Simulation summary

## GaAlAsSb in Pmm2
LDA results
cell volume: 100.4 Å³
number of formula units Z: 1

## GaPtAg6 in P4/mmm
r²SCAN results
cell volume: 134.3 Å³
number of atoms in the cell: 8

## PtCo in Pm-3m
LDA results
cell volume: 25.54 Å³
number of atoms in the cell: 2
volume per atom: 12.77 Å³

## CdSn₄Te₅ in I4
GGA-PBEsol results
cell volume (Z = 2): 599.4 Å³

## TiPbB in Cmmm
r²SCAN results
cell volume: 204.1 Å³
number of atoms in the cell: 12

## Sc₃AsTe₃ in I4₁32
r2SCAN+rVV10 results
cell volume: 1481 Å³
number of formula units Z: 8

## FeCoNa₂F₆ in C2/m
GGA-PBE results
cell volume: 241.9 Å³
number of formula units Z: 2

## BiPtTlO₆ in P312
SOGGA results
cell volume (9 atoms): 118.2 Å³
volume per atom: 13.13 Å³

## HgCdSeTe in P3m1
r²SCAN results
cell volume: 129.7 Å³
number of formula units Z: 1
volume per atom: 32.42 Å³

## Mo₂Ba₄LiN₇ in P2/c
r²SCAN results
cell volume (Z = 4): 1029 Å³

## Mn₂YSrO₆ in Pmc2₁
r²SCAN results
cell volume (20 atoms): 221.8 Å³

## Ga₅Pt₁₁ in P2/m
r²SCAN results
cell volume: 238.6 Å³
number of atoms in the cell: 16
volume per atom: 14.91 Å³

## Ge
GGA-PBE results
cell volume (8 atoms): 191.1 Å³
volume per atom: 23.89 Å³

## Ag₇Ni in I4/mmm
optB86b-vdW results
cell volume: 260.3 Å³
number of atoms in the cell: 16

## NbS₂ in R-3m
HSE06+D3(BJ) results
cell volume (hexagonal axes): 165.3 Å³
number of formula units Z: 3

## Ba₅Cl₂Br₈ in P4/n
GGA-PBEsol results
cell volume: 1013 Å³
number of formula units Z: 2

## SnGe in P6₃mc
LDA results
cell volume: 108.9 Å³
number of formula units Z: 2

## Mg₂GeSiN₄ in I-4
r²SCAN results
cell volume: 177.8 Å³
number of formula units Z: 2
volume per atom: 11.11 Å³

## Fe₃Mn₂As₄ in P4₂/m
r²SCAN results
cell volume (18 atoms): 282.4 Å³

## B₂Al₃As₅ in I-4m2
HSE results
cell volume: 378.1 Å³
number of formula units Z: 2

## GaPtRhBa₂ in P4/nmm
r²SCAN results
cell volume (Z = 2): 294.8 Å³

## Mn in Im-3m
BEEF-vdW results
cell volume (2 atoms): 21.65 Å³
volume per atom: 10.83 Å³

## Bi₃Co₄Zr₄Sb in P-43m
GGA-PBEsol results
cell volume (12 atoms): 228.1 Å³
volume per atom: 19.01 Å³

## Be₃HgS₂Se₂ in Pmm2
GGA-PBEsol results
cell volume (Z = 1): 144.4 Å³
volume per atom: 18.05 Å³

## HfFeTlF₇ in Cmcm
PBE+U results
cell volume (Z = 4): 614.4 Å³
volume per atom: 15.36 Å³

## Ni₄CoGd in Cmmm
PET-OMat-S (machine-learned potential) results
cell volume (Z = 2): 164.5 Å³

## Mo₂HfN₂ in Immm
r²SCAN results
cell volume: 119.6 Å³
number of formula units Z: 2
volume per atom: 11.96 Å³

## ZnCdTe₂ in P3m1
Stillinger-Weber (force field) results
cell volume: 124.1 Å³
number of atoms in the cell: 4

## Sn₈TiPb₂₇Te₃₆ in Pmm2
r2SCAN+rVV10 results
cell volume (Z = 1): 2411 Å³

## CoHf₂B₂ in Cmmm
r²SCAN results
cell volume (10 atoms): 124.3 Å³

## In₄AgAu₃ in R3
SevenNet-l3i5 (machine-learned potential) results
cell volume (hexagonal axes): 529.1 Å³
number of atoms in the cell: 24

## GaCuSc₂LiH in P4/nmm
r²SCAN results
cell volume: 178.3 Å³
number of formula units Z: 2